We ran r2SCAN meta-GGA on CoLaGe2 (Cmcm) and found that its high-frequency edge of the phonon DOS is 269 cm⁻¹, its average phonon wavenumber is 149 cm⁻¹, its T_D derived from the average phonon frequency is 285 K, its largest phonon band gap is 8 cm⁻¹, its zero-point energy correction is 27.6 meV per atom and its constant-volume specific heat capacity at 298 K is 0.277 J g⁻¹ K⁻¹.
We ran r²SCAN+rVV10 on amorphous Si59H32N9 at 2.355 g/cm³ (remark: a learned potential made the glass) and found that its elastic modulus is 104.250 GPa, its mean coordination number is 3.896, its mean bond distance is 2.186 Å, its energy of formation is 0.061 eV per atom and its pressure (−Tr(σ)/3) is 7.014 GPa.
We ran r²SCAN+rVV10 on CeSe4Cl6 (P-1) and found that its shortest Se–Se distance is 2.31 Å and its nearest-neighbour bond length d(Ce–Cl) is 2.56 Å.
When 99Ru Mössbauer spectroscopy of InRu5Sc4 (P4/mmm) is calculated with r2SCAN meta-GGA, the mean isomer shift δ with respect to metallic ruthenium is -0.26 mm/s.
When In5Te (01-12) (P-3m1) is calculated with r²SCAN+rVV10, the specific surface energy is 0.42 J m-2.
In experiments on Tb2O3 (Ia-3), the band gap is 3.7 eV. We ran HSE06 hybrid DFT on cubic Tb2O3 (remark: 4f levels left out) and found that its computed minimum direct band gap is 5.46 eV.
We ran r²SCAN+rVV10 on TiMnS4 (P2/m) (remark: has imaginary modes; without LO-TO splitting) and found that its highest optical phonon frequency at Γ is 380 cm⁻¹.
When NdPdPt2B (P4mm) is calculated with r2SCAN meta-GGA, the elongation of the equilibrium morphology is 1, the Wulff shape flatness is 1, the Wulff-shape surface energy Σγ_hkl A_hkl/ΣA_hkl is 1.43 J m-2, the formation energy ΔE_f for a 5 nm crystallite is -0.679 eV per atom and the degree of sphericity of the equilibrium crystal habit is 0.92.
We ran r²SCAN+rVV10 with HSE06 band edges on a missing Se atom in Sn2CdCaSe4 (P2/m) (site 2m at 0.26 0 0.76, in the growth that favours it most) and found that its E_form (E_F at midgap) is 1.17 eV.
When InY2B2 (Cmmm) is calculated with r2SCAN meta-GGA, the (ρλ)_max (worst transport axis) is 41.0 ×10⁻¹⁶ Ω m².
We ran r²SCAN+U on VTi2ScO6 (P1) and found that its shear modulus of elasticity is 80.9 GPa, its Young's modulus E is 213 GPa, its negative ratio of transverse to axial strain is 0.32, its D_calc is 4.39 g/cc, its modulus of hydrostatic compression is 190 GPa and its Ranganathan–Ostoja-Starzewski anisotropy index is 0.11.
When SrSiP2 (I-42d) is calculated with r2SCAN meta-GGA (remark: signs depend on the cell's orientation), the EO coefficient r63 is -3.03 pm/V and the EO coefficient r41 is -1.91 pm/V.
We ran DFT (PBEsol) on Ni2Fe3 (P4/mmm) and found that its D_calc is 8.725 g/cc, its mean distance to the closest neighbouring atom is 2.451 Å, its a-axis length is 2.451 Å, its unit-cell parameter c is 18.05 Å and its mean distance between the Fe site and its first-shell neighbors is 2.613 Å.
We ran r²SCAN + SOC on p-type transport in TaGa3Sr3Si2O14 (P321) (remark: The holes are so heavy that they may hop rather than move in bands, which the calculation assumes) and found that its maximum PF/τ at 300 K is 11 ×10¹⁰ W/(m K² s), its maximum PF/τ at 600 K is 10 ×10¹⁰ W/(m K² s) and its maximum PF/τ at 900 K is 10 ×10¹⁰ W/(m K² s).
When a missing Mg atom in ordered Mg0.8Zn0.2O (C2/m) (site 4i at 0.2 0 0.8) is calculated with r²SCAN with HSE06 band edges, the unpaired electron count at charge -1 is 1 and the unpaired electron count at charge -2 is 0.00.
We ran rSCAN on NiS2 (P-3m1) (on the lattice of NiSe2) and found that its DOS near E_F (about ±0.2 eV) is 0.492 states/eV per atom and its Fermi velocity averaged over the Fermi surface is 3.168 10⁵ m/s.